Computed values

* Ti2PaNa3Te6 (C2/m, no. 12): r2SCAN+rVV10 transport spin polarisation 100 %
* V3ZnTl2F12 (C2/m, no. 12): r2SCAN+U transport spin polarisation 100 %
* Sn2EuBr6 (R-3m, no. 166): r2SCAN+rVV10 transport spin polarisation -9 %
* U2LiCs3Te6 (C2/m, no. 12): r2SCAN+rVV10 transport spin polarisation 100 %
* Eu2CaAsCl3 (P4/mmm, no. 123): r2SCAN+rVV10 transport spin polarisation 100 %
* BaEuMnS3 (Cmcm): r2SCAN+rVV10 transport spin polarisation 100 %
* InUI6 (C2/m): r2SCAN+rVV10 transport spin polarisation 91 %
* Rh2K3O6 (R-3, no. 148): r2SCAN meta-GGA transport spin polarisation -100 %
* CuC5O2N2H3Br (Pmc21, no. 26): r2SCAN+rVV10 transport spin polarisation -100 %